First-principles data

When C6H3Cl3 (C2/c) (biaxial ε∥ = -1.6%, (001) plane) is calculated with rVV10 (remark: doubtful), the me* is 2.87 mₑ.
When K2AgLaBr6 (P21/c) is calculated with r²SCAN+rVV10, the me* is 34.00 mₑ.
When AgHoSe2 (I41md) is calculated with DFT (r2SCAN), the me* is 0.23 mₑ.
When high-temperature hexagonal barium monoaluminate (biaxial ε∥ = +1.2%, (0001) plane) is calculated with hybrid DFT (HSE06), the me* is 0.44 mₑ.
We ran DFT (r2SCAN) on NdPS (Pnma) and found that its me* is 0.33 mₑ.
We ran r²SCAN+rVV10 on C9H10N2S (P-1) and found that its me* is 2.50 mₑ.
We ran DFT (PBEsol) on SnCa3F2 (Cmcm) (at a pressure of 1 GPa) (remark: doubtful) and found that its me* is 0.47 mₑ.
When Zr2Fe2Ca3SiO12 (I41/acd) is calculated with r²SCAN+U, the me* is 38.00 mₑ.
When HfScNO2 (I212121) (+2% equibiaxial strain in (001), other strain components zero) is calculated with mBEEF, the me* is 0.73 mₑ.
We ran DFT-LDA on BaCaCdSe3 (Cmcm) and found that its me* is 0.19 mₑ.
We ran r²SCAN+rVV10 on Tl2In3Br5 (C2/m) and found that its me* is 0.30 mₑ.
We ran DFT-LDA on Mg4HgPbSe4Te2 (Cm) (+3% biaxial strain in the (010) plane) and found that its me* is 0.22 mₑ.
When BiCaBaAsO6 (R3) is calculated with DFT (r2SCAN), the me* is 0.42 mₑ.
We ran DFT (r2SCAN) on MoRb4S4 (P-43m) (shear strain of +3.6% between the [110] and [001] directions) (remark: doubtful) and found that its me* is 1.29 mₑ.
We ran SCAN+rVV10 on Sn4S2TeSe (Pm) and found that its me* is 0.34 mₑ.
We ran DFT (r2SCAN) on BaCd2Ti2O7 (Imm2) and found that its me* is 0.77 mₑ.